Computed values

Crystal; Space group; Functional; Result
SrRh2Si2; No. 139; r²SCAN; "absorptive part of the interband relative permittivity at 3 eV 13; absorptive part of the interband relative permittivity at 5 eV 5.7"
MnRhGe; No. 194; r²SCAN; "absorptive part of the interband relative permittivity at 0.5 eV 22; absorptive part of the interband relative permittivity at 0.75 eV 14; absorptive part of the interband relative permittivity at 1 eV 9.7; absorptive part of the interband relative permittivity at 1.25 eV 12; absorptive part of the interband relative permittivity at 1.5 eV 16; absorptive part of the interband relative permittivity at 2 eV 15"